First-principles data

## C$_{8}$H$_{8}$BrNO$_{4}$S (space group P$\bar{1}$)
r2SCAN+rVV10 results
d$_{NN}$(C–Br): 1.90 Å

## amorphous Ge38Sb23Se39
r2SCAN+rVV10 results
remark: a learned potential made the glass; this method failed its lab check; its conductivities tend to be low
κ$_{AF}$(600 K): 0.179 W/(m·K)

## Ba$_{3}$Pd$_{8}$Ag (space group R3m)
r²SCAN results
electronic density of states at the Fermi level N(E$_{F}$): 0.50 per eV per atom

## ZrRu2Sn (space group Fm-3m), -0.5% biaxial strain in the (001) plane
LDA results
near-Fermi-level density of states (DOS, window half-width ≈ 0.2 eV): 0.116 states/eV per atom

## CuCdF$_{4}$ (space group I4/mcm), at a temperature of 300 K
r²SCAN results
lattice thermal conductivity: 3.6 W/(m·K)
lattice thermal conductivity κ$_{pure}$ of isotopically pure material: 3.6 W/(m·K)
polycrystalline lattice thermal conductivity (100 nm grain size): 2.7 W/(m·K)
thermal diffusivity due to phonons: 1.2 mm²/s
isochoric heat capacity per unit volume: 2.95 MJ/(m³ K)
heat-capacity-weighted relative anharmonic linewidth (% of phonon frequency): 4.2

## Sc$_{2}$Co$_{5}$B$_{4}$ (space group Fmmm)
r²SCAN results
resistivity–mean free path product along the worst axis: 24.7 ×10⁻¹⁶ Ω m²

## V$_{6}$PtGa (space group Pm$\bar{3}$)
r²SCAN results
formation energy: -0.4 eV/atom

## Ho$_{7}$PtI$_{12}$ (space group R$\bar{3}$)
r2SCAN+rVV10 results
Bader volume averaged over Ho sites: 17.7 Å³
Bader volume averaged over Pt sites: 38.0 Å³
Bader volume averaged over I sites: 45.9 Å³

## C36H30N4 (space group P-1)
r2SCAN+rVV10 results
11 component of the elastic stiffness tensor in Voigt notation: 16.3 GPa
12 component of the elastic stiffness tensor in Voigt notation: 5.0 GPa
13 component of the elastic stiffness tensor in Voigt notation: 3.8 GPa
22 component of the elastic stiffness tensor in Voigt notation: 25.6 GPa
23 component of the elastic stiffness tensor in Voigt notation: 7.0 GPa
33 component of the elastic stiffness tensor in Voigt notation: 26.2 GPa

## AmO2 (space group Fm-3m)
HSE12 results
remark: doubtful
computed band gap E$_{g}$: 0.0 eV

## anti-K2NiF4-type Ca$_{4}$Bi$_{2}$O
SCAN results
computed band gap E$_{g}$: 1.0 eV

## L12 Fe$_{3}$Ga
r²SCAN results
d(log moment)/d(log volume): 0.56
inverse volume compressibility: 173 GPa